First-principles data

## orthorhombic SrCo3(PO4)3 (space group Imma)
r²SCAN+U results
hole effective mass along [001]: 2.1 m_e
hole effective mass along a: 5.0 m_e
hole mass along the b-axis: 39 m_e

## KCeAuTe3 (space group P21/m)
HSE results
max abs(m) in Ce atomic spheres: 0.89 μ_B

## cubic Eu3PbN (space group Pm-3m)
r²SCAN+rVV10 results
ε2 at 0.5 eV excluding the intraband (Drude) term: 17
ε2 at 0.75 eV excluding the intraband (Drude) term: 8.2
ε2 at 1 eV excluding the intraband (Drude) term: 7.2
ε2 at 1.25 eV excluding the intraband (Drude) term: 8.6
ε2 at 1.5 eV excluding the intraband (Drude) term: 9.7
ε2 at 2 eV excluding the intraband (Drude) term: 13

## tetragonal LaNiPtSb2 (space group P4/nmm)
r²SCAN results
EFG tensor eigenvalue Vzz for La: -2.58 ×10²¹ V/m²
quadrupole asymmetry parameter for lanthanum: 0.00
La quadrupolar coupling constant CQ (absolute value): 12.9 MHz
La NQR frequency ν_NQR (highest line): 2.76 MHz
EFG tensor eigenvalue Vzz for Ni: -0.20 ×10²¹ V/m²
quadrupole asymmetry parameter for nickel: 0.00

## tetragonal Sr2Ca2Mg (space group I4/mmm)
r²SCAN results
temperature coefficient of resistivity at 300 K: 0.35 % per K
electrical resistivity at 77 K: 4.4 micro-ohm cm
8 nm wire resistivity at 300 K along the best of three axes: 35 micro-ohm cm
electronic mean free path λ at T = 300 K weighted by contribution to the current: 8.8 nm
Drude relaxation time at 300 K: 17 fs
Wiedemann–Franz estimate of κe at T = 300 K: 33 W m-1 K-1

## tetragonal LaRuPdSi2 (space group I-4m2), point defect Y_La, 1-in-9 replacement
vdW-DF3-opt1 results
substitution energy E_sub: -0.21 eV

## hexagonal Ba3InIr2O9 (space group P63/mmc)
HSE results
max abs(m) in Ir atomic spheres: 0.19 μ_B

## monoclinic Tl6Br3ClF2 (space group C2/m)
r²SCAN+rVV10 shifted to the HSE06 gap results
theoretical absorption onset energy minus bandgap: 0.26 eV
optical absorption edge at 10 μm⁻¹ (direct transitions only): 3.50 eV
linear absorption coefficient (direct transitions, 589 nm): 0.00 per μm
ideal PCE at 0.5 μm absorber thickness (direct transitions only): 8.4 %

## Cu2ZnSiSe2S2 (space group C2), N on S's site
HSE results
remark: further charges may be stable
(0/1-) thermodynamic transition level above the valence band edge: 0.54 eV
(0/1-) thermodynamic transition level below the conduction band edge: 1.51 eV

## cubic Ti3GaC (space group Pm-3m), +1.5% (001) biaxial strain
HSEsol+SOC results
V/N: 14.1 Å3/atom

## HfCl2F2 (space group P2/c)
r²SCAN+rVV10 results
E_form: -3.05 eV/atom

## orthorhombic Sr3AlSb3 (space group Cmce), point defect Al_i, in the growth regime where the defect forms most readily
r²SCAN+rVV10 with HSE06 band edges results
ΔHf (EF = E_VBM + Eg/2): 1.72 eV